| compound | case | method | remark | segregation energy from bulk Si [eV] | interfacial segregation energy relative to bulk IrSi [eV] | site energy inside IrSi with respect to that inside Si [eV] |
|---|---|---|---|---|---|---|
| IrSi(001)/Si(111) contact with B dopant atoms on interfacial Si sites | 1.3×10¹⁴ per cm² | r²SCAN | another sort of site lies lower; the contact is strongly strained; an idealized interface; this method failed its lab check | -0.51 | -1.51 | 1.00 |